Computed values

tetragonal Sn (100) on top of α-Ge<sub>3</sub>N<sub>4</sub> (10-10) | r2SCAN+rVV10 (remark: this method failed a lab check: work of separation) | ideal work of separation: 1.78 J/m^2
selenium oxydifluoride (Pca2<sub>1</sub>) | LDA | calculated band gap: 4.04 eV
LiCo<sub>2</sub>P<sub>3</sub>O<sub>10</sub> (P2<sub>1</sub>/m) | r2SCAN+U | mean Co spin magnetic moment including the spin polarization it induces: 3 μ_B
Fm-3m Pt(110) on P-4m2 Ga2AsP(100) [zincblende (110)] | r2SCAN+rVV10 (remark: this method failed a lab check: work of separation) | ideal work of separation: 3.22 J/m^2
hafnium orthosilicate (I4<sub>1</sub>/amd), Al<sub>Si</sub>-B<sub>Si</sub> complex | HSE (remark: Al_Si–B_Si can rearrange into a lower defect) | E<sub>bind</sub> ((Al<sub>Si</sub>–B<sub>Si</sub>)<sup>0</sup> from Al<sub>Si</sub><sup>-</sup> + B<sub>Si</sub><sup>+</sup>, positive means attraction): 0.72 eV | E<sub>bind</sub> ((Al<sub>Si</sub>–B<sub>Si</sub>)<sup>-</sup> from Al<sub>Si</sub><sup>-</sup> + B<sub>Si</sub><sup>0</sup>, positive means attraction): 0.03 eV | E<sub>bind</sub> ((Al<sub>Si</sub>–B<sub>Si</sub>)<sup>2-</sup> from Al<sub>Si</sub><sup>-</sup> + B<sub>Si</sub><sup>-</sup>, positive means attraction): -0.26 eV
Sc<sub>2</sub>HfNi<sub>3</sub> (Cmmm) | r²SCAN | reflectivity at 450 nm: 38 % | reflectivity at 550 nm: 36 % | reflectivity at 633 nm: 37 % | reflectivity at 650 nm: 38 %
a-O-Zr-Si (16.7 at.% Zr and 16.7 at.% Si, balance O), substitutional vanadium on the Zr site, mean over sites | HSE (remark: this method missed its lab check; a learned potential made the glass) | vertical charge transition level above the VBM, charge +1 to 0: 3.35 eV | unrelaxed charge transition level, energy below E<sub>CBM</sub>, +1 → 0 in the +1 geometry: 2.22 eV | vertical charge transition level above the VBM, charge 0 to +1: 0.60 eV | unrelaxed charge transition level, energy below E<sub>CBM</sub>, 0 → +1 in the 0 geometry: 4.96 eV | vertical charge transition level above the VBM, charge 0 to -1: 4.68 eV | unrelaxed charge transition level, energy below E<sub>CBM</sub>, 0 → -1 in the 0 geometry: 0.88 eV
CaCeBr6 (C2/m) | HSE | calculated smallest direct gap: 2.38 eV | calculated fundamental gap including spin–orbit effects: 2.24 eV
KAuP<sub>2</sub> (C2/c) | r²SCAN | formation energy: -0.45 eV atom⁻¹
La<sub>2</sub>Mg<sub>3</sub>Cu<sub>9</sub> (C222) | r²SCAN | Fermi-level DOS projected onto La 5d orbitals (per eV per La atom): 0.99 | Fermi-level DOS projected onto La 4f orbitals (per eV per La atom): 0.12 | Fermi-level DOS projected onto Cu 3d orbitals (per eV per Cu atom): 0.067
gallium(III) arsenide, Ru diffusing interstitially, neutral charge state, unpaired electrons: 2 | r²SCAN (remark: The search reached its limit of time before it had tried every likely hop, so a lower path is likelier than usual) | 3D migration barrier: 0.88 eV
Sc4Sb2AsTe (Cmmm) | r²SCAN (remark: without LO-TO splitting) | highest phonon wavenumber at q = 0 (without LO–TO splitting): 255 1/cm
Y<sub>3</sub>InN (111) surface (Pm-3m), outermost layer N, subsurface Y<sub>3</sub>In and, on the other side, outermost layer Y<sub>3</sub>In, subsurface N | r²SCAN | average surface formation energy: 1.49 J/m^2 | half the trace of the mean surface stress tensor (tensile positive): 0.2 N/m
PbSnTe<sub>2</sub> (P4/mmm), point defect Ag<sub>i</sub> | a hydrogen-like model (on r2SCAN+rVV10's band mass) (remark: a hydrogen-like estimate) | donor depth below E<sub>c</sub>: 0.00 eV | deepest defect level measured from the nearest band edge: 0.00 eV
Ba3Ge4Te (R3c) | r2SCAN+rVV10 | ρ<sub>calc</sub>: 4.98 g/cm³ | energy above the convex hull of competing phases: 86 meV atom⁻¹ | crystal binding energy relative to isolated atoms: 4.10 eV atom⁻¹
CaZrN<sub>2</sub> (R-3m) | GGA-PBEsol | calculated band gap: 0.36 eV
tetragonal Co₂RuInN (P4/mmm) | r²SCAN | average partial charge on cobalt by Bader partitioning: 0.38 e | average partial charge on ruthenium by Bader partitioning: 0.01 e | average partial charge on indium by Bader partitioning: 0.52 e | average partial charge on nitrogen by Bader partitioning: -1.29 e
K<sub>2</sub>AgAs (Cmcm) | r2SCAN+rVV10 | phonon free energy at 50 K: 19 meV atom⁻¹ | phonon free energy at 100 K: 12 meV atom⁻¹ | phonon free energy at 200 K: -16 meV atom⁻¹ | phonon free energy at 298 K: -56 meV atom⁻¹ | phonon free energy at 600 K: -223 meV atom⁻¹ | phonon free energy at 1000 K: -504 meV atom⁻¹
cubic CaO (100) on top of orthorhombic LiC (101) | r2SCAN+rVV10 | ideal work of separation: 0.693 J/m^2 | minimum atom–atom distance between film and substrate: 1.88 Å | interface dipole: -0.826 eV
Lu<sub>3</sub>Y<sub>13</sub>O<sub>24</sub> (P1) | r²SCAN | high-frequency relative permittivity: 3.78 | ionic dielectric constant: 8.99 | refractive index: 1.94 | birefringence δ: 0.002 | R (below E<sub>g</sub>): 0.103 | electronic polarisability: 67.6 Å³ per formula unit
ZrPd<sub>8</sub>Bi<sub>2</sub> (P-1) | r²SCAN | 6p-projected electron count per Bi site in the occupied bands: 3.1 | E<sub>F</sub>-referenced center of mass of the occupied Bi 6p partial DOS: -4.28 eV
Ca<sub>2</sub>MgBi<sub>2</sub> (P2<sub>1</sub>/c) | r2SCAN+rVV10 | bulk/shear modulus ratio: 1.86 | compressional wave velocity: 3.30 km s⁻¹ | speed of sound (transverse waves): 1.84 km s⁻¹ | average sound velocity: 2.05 km s⁻¹ | θ<sub>Debye</sub>: 194 K | theoretical minimum κ<sub>L</sub>: 0.39 W/mK
K<sub>2</sub>HOCl (P2<sub>1</sub>/m), +2% uniaxial strain along [001] | sX-LDA | calculated lowest direct bandgap: 5.003 eV
Mn<sub>2</sub>FeSnN (P4/mmm) | r²SCAN | unscreened Drude plasma energy: 3.70 eV | lowest plasmon excitation energy: 15.17 eV | solar absorptance at zero transmittance: 45 % | visible transmittance T<sub>vis</sub> at a film thickness of 10 nm: 27 % | interband ε<sub>2</sub> averaged over 800–2500 nm: 30
Ca<sub>5</sub>C<sub>2</sub>Se (Cm) | r²SCAN | 2p-projected electron count per C site in the occupied bands: 3.4 | 4p-projected electron count per Se site in the occupied bands: 5.4 | E<sub>F</sub>-referenced center of mass of the occupied Se 4p partial DOS: -3.72 eV
Li2U3O7(PO4)2 (I41/amd) | r²SCAN | stiffness coefficient c<sub>11</sub>: 183 GPa | stiffness coefficient c<sub>12</sub>: 37.8 GPa | stiffness coefficient c<sub>13</sub>: 39.4 GPa | stiffness coefficient c<sub>33</sub>: 98.0 GPa | stiffness coefficient c<sub>44</sub>: 23.3 GPa | stiffness coefficient c<sub>66</sub>: 5.6 GPa
Ca2MgAl3 (R-3m) | r²SCAN | Fermi-level DOS projected onto Ca 3d orbitals (per eV per Ca atom): 0.47 | Fermi-level DOS projected onto Al 3p orbitals (per eV per Al atom): 0.47
Si/a-Nd<sub>2</sub>O<sub>3</sub> interface | r2SCAN with hybrid band edges (remark: a learned potential made the glass; this method failed its lab check; 4f levels left out) | electron injection barrier: 1.434 eV | hole injection barrier: 2.401 eV
amorphous Ga12Te88 | r2SCAN+rVV10 (remark: a learned potential made the glass) | volumetric mass density: 5.628 g/cm³ | Young's modulus: 21.1 GPa | average atomic coordination: 2.55 | mean bond length: 2.780 Å | formation energy: -0.00248 eV atom⁻¹
Sr<sub>2</sub>MnTe<sub>3</sub> (Pnma) | r2SCAN+rVV10 | c-axis hole mass m<sub>h</sub>,c: 1.0 m_e | hole mass along the a-axis: 1.8 m_e | hole effective mass along the b axis: 2.8 m_e
ZrPdIn (Cmcm) | LDA | DOS within ~0.2 eV of E<sub>F</sub>: 0.646 states/eV per atom
iridarsenite (iridium diarsenide) | HSE | calculated smallest direct gap: 1.58 eV | calculated fundamental gap including spin–orbit effects: 1.30 eV | calculated SOC-corrected minimum direct gap: 1.56 eV; vs measured: optical gap = 1.0 eV (arsenopyrite type, powder, 298 K, approximate value, diffuse reflectance)